| formula | space group | system | theory | result |
|---|---|---|---|---|
| MnPt3Se8 | R-3m | - | r2SCAN+rVV10 | principal component of the electric field gradient at the manganese site 1.36 ×10²¹ V/m²; η$_{Q}$(Mn) 0.01; magnitude of the Mn quadrupole coupling constant 10.8 MHz; frequency of the uppermost Mn NQR line 3.25 MHz |
| Sc2ZrPdPt2 | C2/c | +2% biaxial strain in the (001) plane | DFT (r2SCAN) | lowest Γ-point phonon frequency excluding acoustic modes (imaginary reported as negative) -54.34 1/cm |
| AuNTiZr | Cmcm | - | DFT (r2SCAN) | density of states at the Fermi level 0.31 per eV per atom |
| Mn<sub>2</sub>CeBa<sub>3</sub>O<sub>9</sub> | P-3m1, trigonal | - | r2SCAN+U | principal component of the electric field gradient at the manganese site -0.02 ×10²¹ V/m²; η$_{Q}$(Mn) 0.00; magnitude of the Mn quadrupole coupling constant 0.158 MHz; frequency of the uppermost Mn NQR line 0.047 MHz |
| F$_{5}$GaSr | C2/c | free carriers (electrons) | HSE06+SOC | S (300 K, doping 1e+18 cm⁻³) -420 μV/K; S (300 K, doping 1e+19 cm⁻³) -228 μV/K; S (300 K, doping 1e+20 cm⁻³) -76 μV/K |
| SnTaTi$_{2}$ | P4/mmm | - | DFT (PBEsol) | lowest Γ-point phonon frequency excluding acoustic modes (imaginary reported as negative) 129.4 1/cm |
| Nd$_{2}$TbTe$_{6}$Tl$_{3}$ | C2/m | - | r2SCAN+rVV10 | density of states effective mass for electrons 2.2 m_0; 300 K effective density of conduction-band states N$_{C}$ 8.4e+19 cm⁻³; energy of the next conduction band above the lowest one 0.13 eV; valence-band hole effective mass 0.22 m_0; hole density-of-states effective mass 0.22 m_0; effective density of states in the valence band at 300 K 2.5e+18 cm⁻³ |
| ilmenite-type MnNiO$_{3}$ | R$\bar{3}$ | (0001) biaxial strain, ε = -1% | PET-OMat-S (machine-learned potential) | lowest Γ-point phonon frequency excluding acoustic modes (imaginary reported as negative) 184.3 1/cm |